compound	symmetry	system	functional	remark	result
Cu3Au-type MnNi₃(111)	-	slab: large	RPBE	-	E_ads(H) from RPBE -0.51 eV; E_ads(Cl) from RPBE -1.16 eV; ΔE_H* − ΔE_Cl* (RPBE) 0.65 eV
beta-OsP₄	P-1	-	RPBE	-	E_ads(H) from RPBE -0.47 eV
hexagonal CaNi₃Ga₂ intermetallic	P6/mmm	-	RPBE	−0.58 eV and −0.78 eV on other faces	E_ads(H) from RPBE -0.56 eV
TlTi2TaS6	P-31m	(0001) surface, slab: large	RPBE	-	E_ads(H) from RPBE 0.63 eV
NaTiSe4	P21/c	(110) surface	RPBE	relaxed again to a b axis 8% longer than its try's	E_ads(H) from RPBE 0.33 eV
cubic gallium bismuth arsenide (Ga₈BiAs₇)	F-43m	(110) surface plane	RPBE	-	E_ads(H) from RPBE 0.67 eV
orthorhombic terbium rhodium germanide (TbRhGe)	Pnma	(101) surface plane	RPBE	-	E_ads(H) from RPBE -0.58 eV; ΔE_CO* (RPBE) -1.751 eV; DFT-RPBE adsorption energy of atomic hydrogen minus that of CO 1.17 eV